Computed values

Within r²SCAN+rVV10, Fm-3m Pt(100) on I-42d CdSiAs2(110) is found to have a shortest interatomic distance across the interface of 2.30 Å and an interface dipole Δ of 1.58 eV.

rock-salt GdSb(100)/cubic PbTe(100) was studied in r²SCAN+rVV10, where its shortest interatomic distance across the interface equals 3.09 Å.

rhombohedral BaNiF₆(112̄0)/cubic Ag₂O(100) was studied in r²SCAN+rVV10, where its shortest interatomic distance across the interface equals 2.21 Å and its interface dipole Δ equals 1.70 eV.

hexagonal WB₂(101̄2)/cubic SrS(100) was studied in r²SCAN+rVV10, where its shortest interatomic distance across the interface equals 2.51 Å and its interface dipole Δ equals 1.37 eV.